Task: estimate the HSE06 + SOC result for electrons as charge carriers in strontium bismuth tantalate (SrBi2Ta2O9) (No. 36).
Answer: thermoelectric power (TEP) at 600 K with doping of 1e+18 per cubic centimetre -622 μV/K, thermoelectric power (TEP) at 600 K with doping of 1e+19 per cubic centimetre -424 μV/K, thermoelectric power (TEP) at 600 K with doping of 1e+20 per cubic centimetre -232 μV/K and thermoelectric power (TEP) at 600 K with doping of 1e+21 per cubic centimetre -87 μV/K

Task: estimate the HSE06 + SOC result for electrons as charge carriers in MgSiAsP (No. 24).
Answer: thermoelectric power (TEP) at 600 K with doping of 1e+18 per cubic centimetre -459 μV/K, thermoelectric power (TEP) at 600 K with doping of 1e+19 per cubic centimetre -268 μV/K and thermoelectric power (TEP) at 600 K with doping of 1e+20 per cubic centimetre -127 μV/K

Task: estimate the HSE06 + SOC result for holes in LaBiS3 (P21/m).
Answer: thermoelectric power (TEP) at 600 K with doping of 1e+18 per cubic centimetre 652 μV/K, thermoelectric power (TEP) at 600 K with doping of 1e+19 per cubic centimetre 454 μV/K, thermoelectric power (TEP) at 600 K with doping of 1e+20 per cubic centimetre 258 μV/K and thermoelectric power (TEP) at 600 K with doping of 1e+21 per cubic centimetre 73 μV/K

Task: estimate the r²SCAN + SOC result for electrons as charge carriers in Zn2AlO2N (No. 36).
Answer: thermoelectric power (TEP) at 600 K with doping of 1e+18 per cubic centimetre -419 μV/K, thermoelectric power (TEP) at 600 K with doping of 1e+19 per cubic centimetre -228 μV/K and thermoelectric power (TEP) at 600 K with doping of 1e+20 per cubic centimetre -79 μV/K

Q: What does r²SCAN + SOC give for free holes in Mg6SeS5 (No. 12)?
A: The thermoelectric power (TEP) at 600 K with doping of 1e+18 per cubic centimetre is 717 μV/K, the thermoelectric power (TEP) at 600 K with doping of 1e+19 per cubic centimetre is 519 μV/K, the thermoelectric power (TEP) at 600 K with doping of 1e+20 per cubic centimetre is 325 μV/K and the thermoelectric power (TEP) at 600 K with doping of 1e+21 per cubic centimetre is 151 μV/K.

Task: estimate the HSE06 + SOC result for free holes in SrCdGe (strontium cadmium germanide) (No. 62).
Answer: thermoelectric power (TEP) at 600 K with doping of 1e+18 per cubic centimetre -40 μV/K, thermoelectric power (TEP) at 600 K with doping of 1e+19 per cubic centimetre -37 μV/K, thermoelectric power (TEP) at 600 K with doping of 1e+20 per cubic centimetre -5 μV/K and thermoelectric power (TEP) at 600 K with doping of 1e+21 per cubic centimetre 39 μV/K

Q: What does r²SCAN + SOC give for electrons as charge carriers in cadmium pyroborate (Cd2B2O5) (No. 2)?
A: The thermoelectric power (TEP) at 600 K with doping of 1e+18 per cubic centimetre is -478 μV/K, the thermoelectric power (TEP) at 600 K with doping of 1e+19 per cubic centimetre is -283 μV/K and the thermoelectric power (TEP) at 600 K with doping of 1e+20 per cubic centimetre is -113 μV/K.

Q: What does HSE06 + SOC give for electrons as charge carriers in HgGeSe (No. 12)?
A: The thermoelectric power (TEP) at 600 K with doping of 1e+18 per cubic centimetre is -29 μV/K, the thermoelectric power (TEP) at 600 K with doping of 1e+19 per cubic centimetre is -30 μV/K, the thermoelectric power (TEP) at 600 K with doping of 1e+20 per cubic centimetre is -32 μV/K and the thermoelectric power (TEP) at 600 K with doping of 1e+21 per cubic centimetre is -34 μV/K.

Q: What does r²SCAN + SOC give for electrons as charge carriers in NaAlSi (sodium aluminum silicide) (No. 129) (remark: The undoped crystal's own electrons and holes change the coefficient by 10 μV/K or more up to 10²⁰ per cm³ at 300 K, up to 10²⁰ at 600 K and up to 10²⁰ at 900 K, and the second set's often at heavier doping and lower temperature too. Those values, of which some even have their sign reversed, hang on the overlap, and on giving electrons and holes the same relaxation time. r2SCAN can close a real gap. HSE06 gives these bands no gap)?
A: The thermoelectric power (TEP) at 600 K with doping of 1e+18 per cubic centimetre is 55 μV/K, the thermoelectric power (TEP) at 600 K with doping of 1e+19 per cubic centimetre is 54 μV/K, the thermoelectric power (TEP) at 600 K with doping of 1e+20 per cubic centimetre is 48 μV/K and the thermoelectric power (TEP) at 600 K with doping of 1e+21 per cubic centimetre is -44 μV/K.

Q: What does HSE06 + SOC give for electrons as charge carriers in 2H-silver indium oxide (No. 194)?
A: The thermoelectric power (TEP) at 600 K with doping of 1e+18 per cubic centimetre is -442 μV/K, the thermoelectric power (TEP) at 600 K with doping of 1e+19 per cubic centimetre is -249 μV/K and the thermoelectric power (TEP) at 600 K with doping of 1e+20 per cubic centimetre is -94 μV/K.

Q: What does r²SCAN + SOC give for electrons as charge carriers in KCuS (potassium copper sulfide) (No. 62)?
A: The thermoelectric power (TEP) at 600 K with doping of 1e+18 per cubic centimetre is -544 μV/K, the thermoelectric power (TEP) at 600 K with doping of 1e+19 per cubic centimetre is -348 μV/K, the thermoelectric power (TEP) at 600 K with doping of 1e+20 per cubic centimetre is -166 μV/K and the thermoelectric power (TEP) at 600 K with doping of 1e+21 per cubic centimetre is -63 μV/K.

Task: estimate the r²SCAN + SOC result for holes in Ca2TiO4 (I4/mmm).
Answer: thermoelectric power (TEP) at 600 K with doping of 1e+18 per cubic centimetre 722 μV/K, thermoelectric power (TEP) at 600 K with doping of 1e+19 per cubic centimetre 524 μV/K, thermoelectric power (TEP) at 600 K with doping of 1e+20 per cubic centimetre 328 μV/K and thermoelectric power (TEP) at 600 K with doping of 1e+21 per cubic centimetre 146 μV/K

Q: What does HSE06 + SOC give for holes in Cd3BeTe4 (I-42m)?
A: The thermoelectric power (TEP) at 600 K with doping of 1e+18 per cubic centimetre is 560 μV/K, the thermoelectric power (TEP) at 600 K with doping of 1e+19 per cubic centimetre is 364 μV/K, the thermoelectric power (TEP) at 600 K with doping of 1e+20 per cubic centimetre is 182 μV/K and the thermoelectric power (TEP) at 600 K with doping of 1e+21 per cubic centimetre is 61 μV/K.

Q: What does r²SCAN + SOC give for electrons as charge carriers in Sr6Cu(CN2)2N3 (No. 14)?
A: The thermoelectric power (TEP) at 600 K with doping of 1e+18 per cubic centimetre is -642 μV/K, the thermoelectric power (TEP) at 600 K with doping of 1e+19 per cubic centimetre is -445 μV/K, the thermoelectric power (TEP) at 600 K with doping of 1e+20 per cubic centimetre is -254 μV/K and the thermoelectric power (TEP) at 600 K with doping of 1e+21 per cubic centimetre is -92 μV/K.

Task: estimate the r²SCAN + SOC result for electrons as charge carriers in InAl4Sb5 (indium aluminum antimonide) (No. 44).
Answer: thermoelectric power (TEP) at 600 K with doping of 1e+18 per cubic centimetre -633 μV/K, thermoelectric power (TEP) at 600 K with doping of 1e+19 per cubic centimetre -436 μV/K, thermoelectric power (TEP) at 600 K with doping of 1e+20 per cubic centimetre -250 μV/K and thermoelectric power (TEP) at 600 K with doping of 1e+21 per cubic centimetre -97 μV/K

Task: estimate the r²SCAN + SOC result for electrons as charge carriers in BaCa2(AsO4)2 (No. 148).
Answer: thermoelectric power (TEP) at 600 K with doping of 1e+18 per cubic centimetre -483 μV/K, thermoelectric power (TEP) at 600 K with doping of 1e+19 per cubic centimetre -288 μV/K and thermoelectric power (TEP) at 600 K with doping of 1e+20 per cubic centimetre -117 μV/K

Task: estimate the r²SCAN + SOC result for holes in LaHfTaO6 (P-31c).
Answer: thermoelectric power (TEP) at 600 K with doping of 1e+18 per cubic centimetre 775 μV/K, thermoelectric power (TEP) at 600 K with doping of 1e+19 per cubic centimetre 577 μV/K, thermoelectric power (TEP) at 600 K with doping of 1e+20 per cubic centimetre 379 μV/K and thermoelectric power (TEP) at 600 K with doping of 1e+21 per cubic centimetre 185 μV/K

Task: estimate the HSE06 + SOC result for electrons as charge carriers in SrCaTi2O6 (strontium calcium titanium oxide) (No. 26).
Answer: thermoelectric power (TEP) at 600 K with doping of 1e+18 per cubic centimetre -713 μV/K, thermoelectric power (TEP) at 600 K with doping of 1e+19 per cubic centimetre -516 μV/K, thermoelectric power (TEP) at 600 K with doping of 1e+20 per cubic centimetre -325 μV/K and thermoelectric power (TEP) at 600 K with doping of 1e+21 per cubic centimetre -157 μV/K

Task: estimate the HSE06 + SOC result for free holes in Na2GeTeO6 (No. 163) (remark: The holes are so heavy that they may hop rather than move in bands, which the calculation assumes).
Answer: thermoelectric power (TEP) at 600 K with doping of 1e+18 per cubic centimetre 930 μV/K, thermoelectric power (TEP) at 600 K with doping of 1e+19 per cubic centimetre 732 μV/K, thermoelectric power (TEP) at 600 K with doping of 1e+20 per cubic centimetre 533 μV/K and thermoelectric power (TEP) at 600 K with doping of 1e+21 per cubic centimetre 334 μV/K

Task: estimate the r²SCAN + SOC result for electrons as charge carriers in Mg2TaN3 (magnesium tantalum nitride) (No. 36).
Answer: thermoelectric power (TEP) at 600 K with doping of 1e+18 per cubic centimetre -646 μV/K, thermoelectric power (TEP) at 600 K with doping of 1e+19 per cubic centimetre -448 μV/K, thermoelectric power (TEP) at 600 K with doping of 1e+20 per cubic centimetre -259 μV/K and thermoelectric power (TEP) at 600 K with doping of 1e+21 per cubic centimetre -111 μV/K

Task: estimate the r²SCAN + SOC result for electrons as charge carriers in MgGa2SnO6 (magnesium gallium tin oxide) (No. 146).
Answer: thermoelectric power (TEP) at 600 K with doping of 1e+18 per cubic centimetre -417 μV/K, thermoelectric power (TEP) at 600 K with doping of 1e+19 per cubic centimetre -226 μV/K and thermoelectric power (TEP) at 600 K with doping of 1e+20 per cubic centimetre -77 μV/K

Q: What does r²SCAN + SOC give for free holes in Ba(ClO4)2·3H2O (No. 176) (remark: The holes are so heavy that they may hop rather than move in bands, which the calculation assumes)?
A: The thermoelectric power (TEP) at 600 K with doping of 1e+18 per cubic centimetre is 827 μV/K, the thermoelectric power (TEP) at 600 K with doping of 1e+19 per cubic centimetre is 629 μV/K, the thermoelectric power (TEP) at 600 K with doping of 1e+20 per cubic centimetre is 430 μV/K and the thermoelectric power (TEP) at 600 K with doping of 1e+21 per cubic centimetre is 231 μV/K.

Q: What does r²SCAN + SOC give for electrons as charge carriers in barium hexafluorohafnate (BaHfF6) (No. 67)?
A: The thermoelectric power (TEP) at 600 K with doping of 1e+18 per cubic centimetre is -770 μV/K, the thermoelectric power (TEP) at 600 K with doping of 1e+19 per cubic centimetre is -572 μV/K, the thermoelectric power (TEP) at 600 K with doping of 1e+20 per cubic centimetre is -375 μV/K and the thermoelectric power (TEP) at 600 K with doping of 1e+21 per cubic centimetre is -188 μV/K.

Task: estimate the r²SCAN + SOC result for holes in Hf3TiO8 (I-42m).
Answer: thermoelectric power (TEP) at 600 K with doping of 1e+18 per cubic centimetre 800 μV/K, thermoelectric power (TEP) at 600 K with doping of 1e+19 per cubic centimetre 602 μV/K, thermoelectric power (TEP) at 600 K with doping of 1e+20 per cubic centimetre 405 μV/K and thermoelectric power (TEP) at 600 K with doping of 1e+21 per cubic centimetre 222 μV/K

Q: What does HSE06 + SOC give for free holes in gahnite (zinc aluminate)?
A: The thermoelectric power (TEP) at 600 K with doping of 1e+18 per cubic centimetre is 805 μV/K, the thermoelectric power (TEP) at 600 K with doping of 1e+19 per cubic centimetre is 607 μV/K, the thermoelectric power (TEP) at 600 K with doping of 1e+20 per cubic centimetre is 409 μV/K and the thermoelectric power (TEP) at 600 K with doping of 1e+21 per cubic centimetre is 214 μV/K.

Q: What does HSE06 + SOC give for free holes in BaB2S4 (No. 9)?
A: The thermoelectric power (TEP) at 600 K with doping of 1e+18 per cubic centimetre is 775 μV/K, the thermoelectric power (TEP) at 600 K with doping of 1e+19 per cubic centimetre is 576 μV/K, the thermoelectric power (TEP) at 600 K with doping of 1e+20 per cubic centimetre is 378 μV/K and the thermoelectric power (TEP) at 600 K with doping of 1e+21 per cubic centimetre is 183 μV/K.

Task: estimate the r²SCAN + SOC result for free holes in alpha-BaAl2Ge2 (remark: The undoped crystal's own electrons and holes change the coefficient by 10 μV/K or more up to 10²⁰ per cm³ at 300 K, up to 10²⁰ at 600 K and up to 10²⁰ at 900 K, and the second set's often at heavier doping and lower temperature too. Those values, of which some even have their sign reversed, hang on the overlap, and on giving electrons and holes the same relaxation time. r2SCAN can close a real gap. HSE06 gives these bands no gap).
Answer: thermoelectric power (TEP) at 600 K with doping of 1e+18 per cubic centimetre -25 μV/K, thermoelectric power (TEP) at 600 K with doping of 1e+19 per cubic centimetre -22 μV/K, thermoelectric power (TEP) at 600 K with doping of 1e+20 per cubic centimetre 12 μV/K and thermoelectric power (TEP) at 600 K with doping of 1e+21 per cubic centimetre 54 μV/K

Task: estimate the r²SCAN + SOC result for free holes in Ag2BeGeSe4 (No. 82) (remark: The undoped crystal's own electrons and holes change the coefficient by 10 μV/K or more up to 10¹⁸ per cm³ at 900 K, and the second set's often at heavier doping and lower temperature too. Those values hang on the gap, and on giving electrons and holes the same relaxation time. r2SCAN usually makes a gap too narrow. HSE06 gives these bands a gap of 1.63 eV).
Answer: thermoelectric power (TEP) at 600 K with doping of 1e+18 per cubic centimetre 675 μV/K, thermoelectric power (TEP) at 600 K with doping of 1e+19 per cubic centimetre 479 μV/K, thermoelectric power (TEP) at 600 K with doping of 1e+20 per cubic centimetre 297 μV/K and thermoelectric power (TEP) at 600 K with doping of 1e+21 per cubic centimetre 150 μV/K

Q: What does HSE06 + SOC give for electrons as charge carriers in kermesite (antimony oxysulfide)?
A: The thermoelectric power (TEP) at 600 K with doping of 1e+18 per cubic centimetre is -598 μV/K, the thermoelectric power (TEP) at 600 K with doping of 1e+19 per cubic centimetre is -400 μV/K, the thermoelectric power (TEP) at 600 K with doping of 1e+20 per cubic centimetre is -204 μV/K and the thermoelectric power (TEP) at 600 K with doping of 1e+21 per cubic centimetre is -25 μV/K.

Task: estimate the r²SCAN + SOC result for free holes in InTa(PO4)2 (No. 12).
Answer: thermoelectric power (TEP) at 600 K with doping of 1e+18 per cubic centimetre 788 μV/K, thermoelectric power (TEP) at 600 K with doping of 1e+19 per cubic centimetre 590 μV/K, thermoelectric power (TEP) at 600 K with doping of 1e+20 per cubic centimetre 391 μV/K and thermoelectric power (TEP) at 600 K with doping of 1e+21 per cubic centimetre 192 μV/K

Task: estimate the r²SCAN + SOC result for free holes in MgZn2N2 (magnesium zinc nitride) (No. 164) (remark: The undoped crystal's own electrons and holes change the coefficient by 10 μV/K or more up to 10¹⁸ per cm³ at 600 K and up to 10¹⁹ at 900 K, and the second set's often at heavier doping and lower temperature too. Those values, of which some even have their sign reversed, hang on the gap, and on giving electrons and holes the same relaxation time. r2SCAN usually makes a gap too narrow. HSE06 gives these bands a gap of 1.45 eV).
Answer: thermoelectric power (TEP) at 600 K with doping of 1e+18 per cubic centimetre 662 μV/K, thermoelectric power (TEP) at 600 K with doping of 1e+19 per cubic centimetre 479 μV/K, thermoelectric power (TEP) at 600 K with doping of 1e+20 per cubic centimetre 283 μV/K and thermoelectric power (TEP) at 600 K with doping of 1e+21 per cubic centimetre 113 μV/K

Q: What does HSE06 + SOC give for electrons in Ga2S3 (Imm2)?
A: The thermoelectric power (TEP) at 600 K with doping of 1e+18 per cubic centimetre is -417 μV/K, the thermoelectric power (TEP) at 600 K with doping of 1e+19 per cubic centimetre is -227 μV/K and the thermoelectric power (TEP) at 600 K with doping of 1e+20 per cubic centimetre is -94 μV/K.